[GGA-PBEsol] HfTi2SiC4 (P3m1): softest optical mode frequency at q = 0 (negative if unstable) = 73.33 cm^-1
[r²SCAN shifted to the HSE06 gap] CaCdSnO4 (Imma): na(589 nm) = 1.93, refractive index for 589 nm light polarised parallel to the b-axis = 1.90, refractive index for 589 nm light polarised parallel to the c-axis = 1.93
[HSE] Fe6GaTl (P4/mmm) (remark: doubtful: it relaxed to a cell whose proportions differ from the given one's by over 8%): volume = 14.1 A^3/atom
[HSE06 without dispersion (on r²SCAN+rVV10's structures)] Al7Cr3Te14 (P-3), scheme: MBD-FI, parts: layers: E_exf (HSE06, no dispersion) = -0.7 meV/Å²
[r²SCAN+rVV10] amorphous Sn0.58Ga0.22Al0.2O1.79 (remark: a learned potential made the glass): harmonic heat capacity at 500 K = 0.517 J/(g K), harmonic heat capacity at 600 K = 0.537 J/(g K)
[WC] zincblende Si0.5Ge0.5 (F-43m), +0.75% uniaxial strain along [110]: softest optical mode frequency at q = 0 (negative if unstable) = 406.1 cm^-1
[r²SCAN] BaMnH9 (P6_3/mmc): conduction-band effective mass parallel to the ab plane = 2.6 m0, electron effective mass along c = 0.69 m0
[PET-OMat-S (machine-learned potential)] BaLa2CaS5 (I4/mcm): heat of formation = -2.03 eV per atom
[r²SCAN] SrVO2(PO4) (P21/c): electric field gradient Vzz at Sr = -4.75 ×10²¹ V/m², EFG asymmetry parameter η at the Sr site = 0.19, magnitude of CQ(Sr) = 35.0 MHz, highest Sr NQR frequency = 5.81 MHz, electric field gradient Vzz at V = -7.11 ×10²¹ V/m², EFG asymmetry parameter η at the V site = 0.50
[r²SCAN+D4] KRbBr2F2 (I4mm): ε(0) = 7.6
[r²SCAN with HSE06 band edges] CaTa electrode on amorphous SiO2 (remark: a learned potential made the glass; doubtful): p-type SBH = 6.272 eV
[SG4] LaTaN2O (Ima2): harmonic mean of the directional hole effective masses = 1.517 m0
[r²SCAN] ZrMnAs (I4/mmm): mean atoms-in-molecules (AIM) charge on Zr = 1.39 e, mean atoms-in-molecules (AIM) charge on Mn = 0.28 e, mean atoms-in-molecules (AIM) charge on As = -1.67 e
[r²SCAN] AgBi(CO3)2 (C2/c): effective hole mass 19° away from the [101] direction = 1.6 m0, [10−1] hole mass = 10 m0, hole eff. mass (b direction) = 23 m0
[HSE06 with spin–orbit coupling] Ca2Zr3O8 (C2/m), holes: maximum power factor per unit relaxation time (PF/τ) at 300 K = 26 ×10¹⁰ W/(m K² s), maximum power factor per unit relaxation time (PF/τ) at 600 K = 33 ×10¹⁰ W/(m K² s), maximum power factor per unit relaxation time (PF/τ) at 900 K = 35 ×10¹⁰ W/(m K² s)
[HSE] amorphous O-Zr (33.3 at.% Zr, balance O), Co in an interstitial position (Co_i), mean over sites (remark: this method failed its lab check; a learned potential made the glass): (+2/+3) defect level above the top of the valence band = 1.35 eV, (+2/+3) defect level below the bottom of the conduction band = 3.85 eV, (+1/+2) defect level above the top of the valence band = 3.43 eV, (+1/+2) defect level below the bottom of the conduction band = 1.78 eV